First-principles data

At the DFT (r2SCAN) level, La3Rh4Ge4 (Immm) shows a single-crystal elastic constant C44 of 34.8 GPa, a single-crystal elastic constant C55 of 40.9 GPa and a single-crystal elastic constant C66 of 57.3 GPa. At the r2SCAN+rVV10 level, C7H5IO (P212121) shows a ⟨q_Bader⟩(C) of 0.09 e, a ⟨q_Bader⟩(H) of 0.07 e, a ⟨q_Bader⟩(O) of -1.19 e and a ⟨q_Bader⟩(I) of 0.17 e. At the r2SCAN+rVV10 level, Rb2U2VSe6 (C2/m) shows a spin polarisation of the current of 100 %. According to r2SCAN+rVV10, CaAgScCl6 (P-31c) has a n(Ag 4d) per atom summed over filled states of 9.9, a normalized first moment of the occupied Ag 4d projected density of states about the VBM of -1.35 eV, a n(Sc 3d) per atom summed over filled states of 1.5, a n(Cl 3p) per atom summed over filled states of 5.6 and a normalized first moment of the occupied Cl 3p projected density of states about the VBM of -2.41 eV. At the DFT (r2SCAN) level, TmRh4Ge2 (Pnma) shows a first-neighbor distance r(Rh–Ge) of 2.38 Å and a first-neighbor distance r(Tm–Rh) of 2.75 Å. At the hybrid DFT (HSE06) level, sodium hexafluorotantalate (NaTaF6) (Fm-3m) shows a Poisson's ratio from the Hill-averaged bulk and shear moduli of 0.311. According to r2SCAN+rVV10, the CaO (110) (rock salt type)/Mo (110) interface (remark: this method failed a lab check: a work of adhesion's change between two substrates) has an ideal work of separation of 1.61 J m-2, an effective work of adhesion min(W_sep, 2γ_metal) of 1.61 J m-2 and a Young–Dupré contact angle of 121 °. According to r2SCAN+rVV10, C15H13ClN4O4 (P-1) has a first-neighbor distance r(H–N) of 1.03 Å, a first-neighbor distance r(C–H) of 1.08 Å, a first-neighbor distance r(C–N) of 1.15 Å and a first-neighbor distance r(O–Cl) of 1.44 Å. At the r2SCAN with HSE06 band edges level, La-site Ce in orthorhombic perovskite LaTmO3 (remark: 4f levels left out) shows a donor level (0/+) above Ev of 2.88 eV, a donor level (0/+) below Ec of 3.57 eV, an acceptor level (-/0) above Ev of 5.67 eV and an acceptor level (-/0) below Ec of 0.78 eV. According to r2SCAN with spin–orbit coupling, Li7AuN2 (Cmmm) has a SOC-induced valence-band spin splitting of 0.00 meV, a valence-band spin-splitting strength αv of 0.00 eV Å, a SOC-induced conduction-band spin splitting of 0.00 meV and a spin-splitting coefficient αCB of 0.00 eV Å. At the r2SCAN with spin–orbit coupling level, Rh2Se3 (Pbcn) (remark: The undoped crystal's own electrons and holes change the coefficient by 10 μV/K or more up to 10²⁰ per cm³ at 300 K, up to 10²⁰ at 600 K and up to 10²¹ at 900 K, and the second set's often at heavier doping and lower temperature too. Those values, of which some even have their sign reversed, hang on the overlap, and on giving electrons and holes the same relaxation time. r2SCAN can close a real gap. HSE06 gives these bands a gap of 0.20 eV) shows a S_undoped(300 K) with DOS scattering of -2 μV K⁻¹, a S_undoped(600 K) with DOS scattering of 7 μV K⁻¹ and a S_undoped(900 K) with DOS scattering of 13 μV K⁻¹. According to DFT (r2SCAN), Sc2N (10-14) (R-3m) has a work function of 2.69 eV.